DFT results

| crystal | symmetry | method | ε_2^inter(3 eV) | ε_2^inter(5 eV) |
|---|---|---|---|---|
| Pd₁₂GaSb₃ | P4/mmm, No. 123 | DFT-r2SCAN | 12 | 6.8 |